magnesium manganese gallium germanide (MgMn6GaGe5) (space group Cm, No. 8); DFT-r2SCAN; stiffness matrix element C11: 150 GPa; stiffness matrix element C12: 21.6 GPa; stiffness matrix element C13: 51.4 GPa; stiffness matrix element C22: 127 GPa; stiffness matrix element C23: 48.4 GPa; stiffness matrix element C33: 216 GPa
calcium palladium germanide (Ca2PdGe2) (space group C2/m, No. 12); DFT-r2SCAN; stiffness matrix element C46: 7.2 GPa
strontium manganese nitride (Sr3MnN3) (space group Cmcm, No. 63); DFT-r2SCAN; stiffness matrix element C44: 41.3 GPa; stiffness matrix element C55: 30.9 GPa; stiffness matrix element C66: 31.5 GPa
zirconium diselenide (ZrSe2) (space group P21/m, No. 11); DFT-r2SCAN; stiffness matrix element C44: 27.4 GPa; stiffness matrix element C55: 30.6 GPa; stiffness matrix element C66: 41.7 GPa; stiffness matrix element C15: -11.4 GPa; stiffness matrix element C25: 2.0 GPa; stiffness matrix element C35: -12.2 GPa
yttrium rhodium arsenide (Y3Rh7As4) (space group C2/m, No. 12); DFT-r2SCAN; stiffness matrix element C11: 255 GPa; stiffness matrix element C12: 115 GPa; stiffness matrix element C13: 119 GPa; stiffness matrix element C22: 244 GPa; stiffness matrix element C23: 124 GPa; stiffness matrix element C33: 249 GPa
Mg2In3Sn4 intermetallic (space group C2/m, No. 12); DFT-r2SCAN; stiffness matrix element C46: -16.9 GPa
Sc2Cu2Zn intermetallic (space group Immm, No. 71); DFT-r2SCAN; stiffness matrix element C11: 141 GPa; stiffness matrix element C12: 87.0 GPa; stiffness matrix element C13: 80.5 GPa; stiffness matrix element C22: 128 GPa; stiffness matrix element C23: 78.9 GPa; stiffness matrix element C33: 118 GPa
CaPtAuAl2 intermetallic (space group P4/nmm, No. 129); DFT-r2SCAN; stiffness matrix element C11: 128 GPa; stiffness matrix element C12: 71.2 GPa; stiffness matrix element C13: 99.0 GPa; stiffness matrix element C33: 133 GPa; stiffness matrix element C44: 28.2 GPa; stiffness matrix element C66: 18.9 GPa
Au3NbTe2Se2 (space group Cmm2, No. 35); r²SCAN+rVV10; stiffness matrix element C44: 16.2 GPa; stiffness matrix element C55: 12.5 GPa; stiffness matrix element C66: 23.0 GPa
La4InAl (space group C2/m); DFT-r2SCAN; stiffness matrix element C44: 28.0 GPa; stiffness matrix element C55: 22.2 GPa; stiffness matrix element C66: 25.6 GPa; stiffness matrix element C15: -11.6 GPa; stiffness matrix element C25: -5.2 GPa; stiffness matrix element C35: 3.1 GPa
Mn2Fe3W(PO4)6 (space group R3, No. 146); r²SCAN+U; stiffness matrix element C11: 237 GPa; stiffness matrix element C12: 111 GPa; stiffness matrix element C13: 92.4 GPa; stiffness matrix element C33: 195 GPa; stiffness matrix element C44: 47.7 GPa; stiffness matrix element C14: -1.5 GPa
C12H8CdN2O3S2 (space group P-1, No. 2); r²SCAN+rVV10; stiffness matrix element C44: 17.1 GPa; stiffness matrix element C55: 4.1 GPa; stiffness matrix element C66: 5.9 GPa; stiffness matrix element C14: 0.3 GPa; stiffness matrix element C15: -2.3 GPa; stiffness matrix element C16: 0.2 GPa
sodium dichromate (Na2Cr2O7) (space group P-1, No. 2); DFT-r2SCAN; stiffness matrix element C24: -1.1 GPa; stiffness matrix element C25: -1.1 GPa; stiffness matrix element C26: 1.2 GPa; stiffness matrix element C34: 5.7 GPa; stiffness matrix element C35: -2.7 GPa; stiffness matrix element C36: -5.4 GPa
calcium yttrium scandium telluride (Ca2YScTe4) (space group P2/m, No. 10); r²SCAN+rVV10; stiffness matrix element C46: 18.5 GPa
RuSi (space group C2/m); DFT-r2SCAN; stiffness matrix element C11: 477 GPa; stiffness matrix element C12: 170 GPa; stiffness matrix element C13: 236 GPa; stiffness matrix element C22: 432 GPa; stiffness matrix element C23: 119 GPa; stiffness matrix element C33: 413 GPa
C18H12AuS12 (space group P-1); r²SCAN+rVV10; stiffness matrix element C11: 32.9 GPa; stiffness matrix element C12: 4.5 GPa; stiffness matrix element C13: 11.2 GPa; stiffness matrix element C22: 29.6 GPa; stiffness matrix element C23: 14.1 GPa; stiffness matrix element C33: 82.0 GPa
dichromium boride (Cr2B) (space group C2/m, No. 12); DFT-r2SCAN; stiffness matrix element C11: 553 GPa; stiffness matrix element C12: 187 GPa; stiffness matrix element C13: 201 GPa; stiffness matrix element C22: 488 GPa; stiffness matrix element C23: 179 GPa; stiffness matrix element C33: 531 GPa
Zn3NF3 (space group Pm-3m, No. 221); DFT-r2SCAN; stiffness matrix element C11: 225 GPa; stiffness matrix element C12: 104 GPa; stiffness matrix element C44: 60.1 GPa
MnCoSi2 (space group P4/mmm); DFT-r2SCAN; stiffness matrix element C11: 419 GPa; stiffness matrix element C12: 187 GPa; stiffness matrix element C13: 156 GPa; stiffness matrix element C33: 441 GPa; stiffness matrix element C44: 108 GPa; stiffness matrix element C66: 171 GPa
AgScCr2O8·2H2O (space group P-1); DFT-r2SCAN; stiffness matrix element C45: 2.1 GPa; stiffness matrix element C46: 1.1 GPa; stiffness matrix element C56: 4.3 GPa
LaNiBC (space group P4/nmm, No. 129); DFT-r2SCAN; stiffness matrix element C11: 233 GPa; stiffness matrix element C12: 106 GPa; stiffness matrix element C13: 88.6 GPa; stiffness matrix element C33: 241 GPa; stiffness matrix element C44: 51.6 GPa; stiffness matrix element C66: 91.6 GPa
Ca2ZnIn2 intermetallic (space group Amm2, No. 38); DFT-r2SCAN; stiffness matrix element C44: 34.4 GPa; stiffness matrix element C55: 25.3 GPa; stiffness matrix element C66: 30.9 GPa
bismuth vanadate (BiVO4) (space group C2, No. 5); DFT-r2SCAN; stiffness matrix element C11: 49.8 GPa; stiffness matrix element C12: 8.3 GPa; stiffness matrix element C13: 21.9 GPa; stiffness matrix element C22: 34.4 GPa; stiffness matrix element C23: 3.9 GPa; stiffness matrix element C33: 66.9 GPa
magnesium molybdenum oxide (Mg4Mo2O9) (space group C2/c, No. 15); r²SCAN+U; stiffness matrix element C46: 2.3 GPa